Lu3Ni3Bi4 in I-43d, No. 220 by r²SCAN → total spin moment 0.00 μB per formula unit
Co2AlSi2 in P-3m1 by r²SCAN → total spin moment 0.00 μB per formula unit